Ga2SiTe in I-42d, no. 122, temperature: 600, bands: hse06, carriers: holes, doping: 19 by AMSET without the carriers' screening of phonons (r2SCAN's bands fitted to HSE06's, with spin-orbit coupling) → mobility of holes at 600 K by AMSET 125 cm²/(V s), mobility of holes at 600 K by AMSET along the second-best axis 132 cm²/(V s), share of polar phonons in the pure crystal's scattering of holes at 600 K 88 %, rate at which polar phonons scatter holes in the pure crystal at 600 K 31.4 per ps, mobility with 10¹⁹ holes per cm³ at 600 K by AMSET 89 cm²/(V s), conductivity with 10¹⁹ holes per cm³ at 600 K by AMSET 143 S/cm
ordered Mg0.5Cd0.5Te in P-4m2, no. 115 by AMSET without the carriers' screening of phonons (r2SCAN's bands fitted to HSE06's, with spin-orbit coupling) → mobility of holes at 600 K by AMSET 13 cm²/(V s), peak power factor with holes at 600 K by AMSET 9.8 μW/(cm K²), Seebeck coefficient with 10¹⁹ holes per cm³ at 600 K by AMSET 413 μV/K, peak figure of merit with holes at 600 K for an assumed lattice 0.43, mobility of holes at 600 K by AMSET along the second-best axis 13 cm²/(V s), rate at which polar phonons scatter holes in the pure crystal at 600 K 167.5 per ps
CoScTe in F-43m, no. 216 by AMSET without the carriers' screening of phonons (r2SCAN's bands fitted to HSE06's, with spin-orbit coupling) → mobility of holes at 600 K by AMSET 61 cm²/(V s), peak power factor with holes at 600 K by AMSET 36.4 μW/(cm K²), Seebeck coefficient with 10¹⁹ holes per cm³ at 600 K by AMSET 386 μV/K, peak figure of merit with holes at 600 K for an assumed lattice 1.01, mobility of holes at 600 K by AMSET along the second-best axis 61 cm²/(V s), rate at which polar phonons scatter holes in the pure crystal at 600 K 53.5 per ps
ordered ZnTe0.5S0.5 in Cm, no. 8 by AMSET without the carriers' screening of phonons (r2SCAN's bands fitted to HSE06's, with spin-orbit coupling) → mobility of holes at 600 K by AMSET 21 cm²/(V s), peak power factor with holes at 600 K by AMSET 11.1 μW/(cm K²), Seebeck coefficient with 10¹⁹ holes per cm³ at 600 K by AMSET 390 μV/K, peak figure of merit with holes at 600 K for an assumed lattice 0.48, mobility of holes at 600 K by AMSET along the second-best axis 7 cm²/(V s), rate at which polar phonons scatter holes in the pure crystal at 600 K 153.1 per ps
Cu2S in P43212, temperature: 600, bands: hse06, carriers: holes, doping: 19 by AMSET without the carriers' screening of phonons (r2SCAN's bands fitted to HSE06's, with spin-orbit coupling) → mobility of holes at 600 K by AMSET 10 cm²/(V s), mobility of holes at 600 K by AMSET along the second-best axis 12 cm²/(V s), share of polar phonons in the pure crystal's scattering of holes at 600 K 87 %, rate at which polar phonons scatter holes in the pure crystal at 600 K 68.4 per ps, mobility with 10¹⁹ holes per cm³ at 600 K by AMSET 8 cm²/(V s), conductivity with 10¹⁹ holes per cm³ at 600 K by AMSET 13 S/cm